DFT results

With hybrid DFT (HSE06), we obtain for a missing potassium atom in Zn₄KP₃ (R-3m, No. 166) a transition level above valence band (0/-1) of 0.01 eV and a transition level below conduction band (0/-1) of 1.19 eV.

Calculations on NaAsS₂ (P2₁/c, No. 14) with r2SCAN0 yield a lattice constant a of 5.868 Å, a lattice constant b of 11.473 Å, a lattice constant c of 5.578 Å and a cell angle β of 91.27 degrees.

Calculations on ordered Mg₂.₅Zn₀.₅Ga₂ (P4/mmm, No. 123) with DFT (r2SCAN) yield a wavelength (dip in reflectance) of 510 nm and a reflectance (dip in reflectance) of 57 %.

With DFT (r2SCAN), we obtain for the (110) surface of PdV (P4/mmm, No. 123) (9.4 Å thick film) a work function of 4.38 eV.

Experiment gives unstrained SiO2 (phase not stated) a band gap of 9.0 eV (300 K). Calculations on orthorhombic tridymite (silica) (C222₁, No. 20) ([100] axis strained uniaxially by +1.6%) with hybrid DFT (HSE06) yield a calculated band gap of 7.31 eV.

With DFT (PBEsol), we obtain for SrV₂O₆ (strontium metavanadate) (C2/m, No. 12) (at a pressure of 6 GPa) (remark: without LO-TO splitting) a highest zone-center phonon frequency of 911 cm⁻¹.

With DFT (PBEsol), we obtain for Ru₃MnSc₂Si₄ (C222, No. 21) (remark: doubtful: it relaxed to a cell whose proportions differ from the given one's by over 8%) a volume of 15.2 Å³ per atom.

With r2SCAN+D3(BJ)-ATM+SOC, we obtain for BaLaZn2Si2 (P-3m1) (+2% biaxial strain in the (0001) plane, other dimensions held) a density of states within about 0.2 eV of the Fermi level of 0.530 states/eV per atom, an energy relative to the unstrained cell of 9.928 meV/atom and a mean in-plane stress, positive in tension of 3.130 GPa.

With DFT (r2SCAN), we obtain for SnIn₄CuS₈ (R3m, No. 160) a unscreened plasma energy of free electrons of 2.05 eV, a least unscreened plasma energy over polarisations of 1.80 eV, a lowest plasmon of 16.71 eV, an interband onset of 0.51 eV, a sunlight absorbed by an opaque piece of 77 % and a daylight through a 10 nm film of 71 %.

With DFT (r2SCAN), we obtain for Li3SbS3 (Pna21) an electron Frohlich coupling of 1.73, an electron polaron binding of 70 meV, a hole Frohlich coupling of 2.76 and a hole polaron binding of 111 meV.

With r2SCAN with spin–orbit coupling, we obtain for electrons in SnIn₂Te₄ (I-4, No. 82) (remark: The undoped crystal's own electrons and holes change the coefficient by 10 μV/K or more up to 10¹⁸ per cm³ at 600 K and up to 10¹⁹ at 900 K, and the second set's often at heavier doping and lower temperature too. Those values hang on the gap, and on giving electrons and holes the same relaxation time. r2SCAN usually makes a gap too narrow. HSE06 gives these bands a gap of 0.66 eV) a Seebeck coefficient at 600 K (doping 1e+18 per cm³) of -231 μV/K, a Seebeck coefficient at 600 K (doping 1e+19 per cm³) of -244 μV/K, a Seebeck coefficient at 600 K (doping 1e+20 per cm³) of -100 μV/K and a Seebeck coefficient at 600 K (doping 1e+21 per cm³) of -89 μV/K.

With DFT (r2SCAN), we obtain for VTaLi₂S₄ (P-6m2, No. 187) a quadrupole coupling size (Ta) of 477 MHz, a highest NQR line (Ta) of 102 MHz, a field gradient Vzz (V) of 3.38 ×10²¹ V/m², a field gradient's asymmetry (V) of 0.63, a quadrupole coupling size (V) of 4.25 MHz and a highest NQR line (V) of 0.874 MHz.